Cmcm ZrSi2(021) on R-3c Zr3O(10-11) / r2SCAN+rVV10 / separation work 3.20 J/m^2 / minimum distance across the interface d_min 2.58 angstrom / contact potential difference Φ(ZrSi2) − Φ(Zr3O) 1.67 eV
gamma-indium monoselenide, Ga atom occupying a Se lattice site (GaSe) (site 2 of 2), 1 out of 14 / r2SCAN+rVV10 / theoretical largest energy gap near the Fermi level 0.685 eV / theoretical occupied-unoccupied gap 0.000 eV; vs observed: undoped InSe (γ, R3m): band gap 1.29 eV
Sn2Ge7CSi2 (P1) / GGA-PBEsol (remark: doubtful: the cell and its end members may not have kept one structure) / ΔH_mix relative to SnGe4Si (Cm) and SnC4Si (Cm) 68.60 meV per atom
Co2MoZn (P4/mmm) / r2SCAN meta-GGA / average QTAIM atomic volume of Mo 14.0 Å3 / average QTAIM atomic volume of Co 12.2 Å3 / average QTAIM atomic volume of Zn 11.9 Å3